Calculated properties

With DFT-r2SCAN, we obtain for tetragonal TaCoRh2 in P4/mmm an energy above hull of 12 meV/atom, a cohesive energy of 6.35 eV/atom, a states at Fermi level of 0.51 per eV per atom, an unenhanced Sommerfeld coefficient of 4.80 mJ/(mol K²), a density of 13.34 g/cm³ and a formation energy with spin-orbit coupling of -0.464 eV/atom.
With DFT-r2SCAN, we obtain for orthorhombic LaPdGa3 in Cmcm an energy above hull of 0.0 meV/atom, a cohesive energy of 4.13 eV/atom, a states at Fermi level of 0.42 per eV per atom, an unenhanced Sommerfeld coefficient of 4.90 mJ/(mol K²) and a density of 7.65 g/cm³.